{"compound": "titanium ditelluride (TiTe2)", "space_group": "P63mc", "method": "r2SCAN+D3(BJ)", "lowest optical phonon frequency at Γ (imaginary shown as negative) [1/cm]": 21.32}
{"compound": "Sr4SBr6", "space_group": "P42/nmc", "method": "HSE06", "calculated energy gap [eV]": 4.94}
{"compound": "CsPaI6", "space_group": "R-3m", "method": "r2SCAN+rVV10 shifted to the HSE06 gap", "calculated absorption threshold measured from the band-gap energy [eV]": 0.19, "absorption threshold for vertical transitions at α = 10 μm⁻¹ [eV]": 2.99, "coefficient of direct absorption for 589 nm light [per μm]": 0.00, "η_max of an ideal 0.5 μm thick solar cell (direct transitions only) [%]": 12.7}
{"compound": "Rb2Ga2O(PO4)2", "space_group": "P-1", "method": "r2SCAN shifted to the HSE06 gap", "index of refraction at 589 nm along a principal axis tilted 21° from a": 1.57, "index of refraction at 25° to the b-axis for a wavelength of 589 nm": 1.58, "refractive index at 589 nm at 53° to the c axis": 1.59}
{"compound": "GeNb2O6", "space_group": "Cc", "method": "r2SCAN", "remark": "without LO-TO splitting", "highest-frequency Γ mode without LO–TO splitting [1/cm]": 910}
{"compound": "HZO (HfZrO4)", "space_group": "Pc", "system": "W–Al complex (W_Hf–Al_Hf), ordered alloy", "method": "PBE0", "remark": "some electrons of Al_Hf–W_Hf(-5) may be the host's own; Al_Hf–W_Hf(-5) may not be converged; some electrons of W_Hf(-4) may be the host's own", "binding energy of the complex (> 0 is attractive) for (Al_Hf-W_Hf)′′′′′ from Al_Hf′ + W_Hf′′′′ [eV]": -0.09}
{"compound": "C7H3Br2NO", "space_group": "P-1", "method": "r2SCAN+rVV10", "energy above the ground-state hull [meV atom⁻¹]": 332, "cohesive energy per atom [eV per atom]": 5.13, "ρ_calc [g/cm³]": 2.45}
{"compound": "TlAgCuBr3", "space_group": "P21/m", "method": "r2SCAN+rVV10", "Cu–Br nearest-neighbor distance [Å]": 2.43, "Ag–Br nearest-neighbor distance [Å]": 2.77, "Tl–Br nearest-neighbor distance [Å]": 3.22}
{"compound": "LAO (LaAlO3)", "space_group": "Cmcm", "system": "Al-on-La antisite (Al_La), on the 8e position, fractional coordinates 0.33, 0, 0", "method": "r2SCAN with HSE06 band edges", "emission linewidth at 300 K for electron capture by the +1 charge state [eV]": 0.72}
{"compound": "CaZn(CO3)2", "space_group": "R-3", "system": "interstitial Zn", "method": "r2SCAN with HSE06 band edges", "remark": "further charges may be stable", "zero-phonon line energy E_ZPL for capture of a hole by the defect with charge +1 [eV]": 3.21, "relaxation energy for hole capture in charge state +1 [eV]": 1.84, "average phonon energy for hole capture in charge state +1 [meV]": 59, "lower bound to the Huang-Rhys S factor for hole capture at a centre in charge state +1": 31.2, "classical activation energy for non-radiative capture of a hole by the defect with charge +1 [eV]": 0.25, "emission peak energy for radiative hole capture in charge state +1 [eV]": 1.37}
{"compound": "C11H12O4", "space_group": "Cc", "method": "r2SCAN+rVV10", "mean Bader atomic volume of carbon [Å³]": 8.7, "mean Bader atomic volume of hydrogen [Å³]": 5.8, "mean Bader atomic volume of oxygen [Å³]": 14.4}
{"compound": "HfFe3B2", "space_group": "P6/mmm", "method": "r2SCAN with spin–orbit coupling", "orbital moment of Fe for c-axis magnetisation [μB]": 0.050, "orbital moment of B for c-axis magnetisation [μB]": 0.001, "Fe orbital moment for magnetization along the a axis [μB]": 0.052}